First-principles data

MgZr2Zn (space group No. 99) by DFT (r2SCAN) → average partial charge on magnesium by Bader partitioning 1.19 e, average partial charge on zirconium by Bader partitioning 0.12 e, average partial charge on zinc by Bader partitioning -1.44 e
barium cadmium diphosphate (BaCdP2O7) (space group No. 2), negative charge carriers (e⁻) by HSE06 with spin–orbit coupling → absolute Seebeck coefficient S(T = 300 K) at doping level N = 1e+18 cm⁻³ -419 uV/K, absolute Seebeck coefficient S(T = 300 K) at doping level N = 1e+19 cm⁻³ -227 uV/K, absolute Seebeck coefficient S(T = 300 K) at doping level N = 1e+20 cm⁻³ -77 uV/K
Ni2FeAl (space group No. 225) by DFT (r2SCAN) → saturation magnetic polarisation Js 0.94 T, DOS spin polarization at EF -63 %
LiY2AlB8 (space group No. 38), spin-orbit: if heavy by phonons alone in r2SCAN, at 300 K → ρph(300 K) 10.45 μΩ·cm, electron mean free path λ at 300 K (r2SCAN, with any SOC correction) 21.4 nm
sapphire (aluminium oxide), nitrogen–copper complex (N_{O}–Cu_{i}) by hybrid DFT (HSE06) (remark: the host may rearrange around N_O–Cu_i(-2); the host may rearrange around Cu_i(-1)) → binding energy (N_{O}^- + Cu_{i}^- -> (N_{O}-Cu_{i})^2-, energy cost of separating the pair) 0.28 eV
BaSr2As4 (space group Fdd2), electrons by HSE06 with spin–orbit coupling → max. power factor/τ (T = 300 K) 6.5 ×10¹⁰ W/(m K² s), max. power factor/τ (T = 600 K) 19 ×10¹⁰ W/(m K² s), max. power factor/τ (T = 900 K) 31 ×10¹⁰ W/(m K² s)
Sc5SeS4 (space group No. 166), tellurium replacing selenium, 1/4 substitution by BEEF-vdW (remark: doubtful: it includes the strain energy of another functional's geometry) → substitution energy 1.23 eV
CoSbO3 (space group No. 14) by r2SCAN+U+rVV10 → net spin moment 0.00 μB/atom
Sc3C2 (space group No. 166) by r2SCAN+rVV10 → E_f -0.59 eV/atom
Bi2ThO4Se (space group No. 123) by DFT (r2SCAN) → average Bader volume per Bi atom 19.3 Å^3, average Bader volume per Th atom 16.9 Å^3, average Bader volume per O atom 12.9 Å^3, average Bader volume per Se atom 31.3 Å^3
Cd2Hg2SeTe3 (space group No. 160) by PET-OMAD-S (machine-learned potential) → E_f -0.27 eV/atom
Pt6Ag2B (space group Fm-3m) by PET-MAD-S 1.6 (machine-learned potential) (remark: without LO-TO splitting) → maximum zone-center phonon frequency (no LO-TO splitting) 570 cm⁻¹
La2Ir12P7 (space group P-6) by DFT (r2SCAN) → Ir–P nearest-neighbor distance 2.24 Å, La–P nearest-neighbor distance 3.05 Å, La–Ir nearest-neighbor distance 3.07 Å
SrPtH4 (space group No. 71) by DFT (PBEsol) → hole effective mass mh* harmonically averaged over directions 0.421 m0, Hill shear modulus 20.08 GPa, E_Hill 52.23 GPa, isotropic Poisson ratio (VRH) 0.301, longitudinal wave velocity of the polycrystalline aggregate 3.235 km s⁻¹
Hf3AlN (space group No. 63) by DFT (r2SCAN) → elastic compliance constant s11 at T = 0 K 4.23 1/TPa, elastic compliance constant s22 at T = 0 K 5.13 1/TPa, elastic compliance constant s33 at T = 0 K 4.27 1/TPa, elastic compliance constant s12 at T = 0 K -1.41 1/TPa, elastic compliance constant s13 at T = 0 K -1.02 1/TPa, elastic compliance constant s23 at T = 0 K -1.25 1/TPa
Zr5GeBi2 (space group No. 55) by DFT (r2SCAN) → Fermi-level density of states g(EF) in the presence of SOC 0.62 per eV per atom